r2SCAN gives GeSe2 (germanium diselenide) [I-42d, No. 122] a volume of the unit cell of 337.6 Å³, a number of formula units Z of 4 and a volume per atom of 28.13 Å³.